We ran r²SCAN+D3(BJ) on BiSbSeTe₂ (R3m) and found that its unit-cell volume (hexagonal axes) is 477.9 Å³, its number of atoms in the cell is 15 and its volume per atom is 31.86 Å³.
When Be2MnCo (Fm-3m) is calculated with MACE-MPA-0 (machine-learned potential), the unit cell volume (16 atoms) is 150.2 Å³.
We ran r2SCAN on SrMg₂Bi₂ (P3̄m1) and found that its cell volume V (5 atoms) is 160.0 Å³ and its volume per atom is 32.00 Å³.
We ran r2SCAN on RuCuGa₂ (P4/mmm) and found that its cell volume is 53.72 Å³ and its number of atoms in the cell is 4.
When Pd₂InAs (Pmn2₁) is calculated with r2SCAN, the volume of the conventional unit cell is 142.8 Å³ and the number of formula units Z is 2.
When In3Al6B2C (C2/m) is calculated with HSE06, the cell volume (24 atoms) is 416.6 Å³.
We ran HSE06 on MgBe₃TiB₃P₃O₁₈ (P6̄c2) and found that its unit cell volume (Z = 2) is 604.9 Å³.
We ran rVV10 on MgMoO4 (C2/c) and found that its cell volume V is 289.7 Å³ and its number of formula units Z is 4.
When NaAg₂F₆ (P1) is calculated with HSE06, the volume of the conventional unit cell (9 atoms) is 147.0 Å³.
We ran LDA on ordered Ga₀.₅Al₀.₅As₀.₅Sb₀.₅ (Pmm2) and found that its cell volume V (4 atoms) is 100.5 Å³.
We ran MACE-MPA-0 (machine-learned potential) on LaOs₂Si₂ (I4/mmm) and found that its cell volume is 181.9 Å³ and its number of formula units Z is 2.
We ran PET-OMat-S+D3(BJ) (machine-learned potential) on ordered Ca₂MgS₀.₅Se₂.₅ (C2/m) and found that its cell volume V is 555.4 Å³, its number of atoms in the cell is 24 and its volume per atom is 23.14 Å³.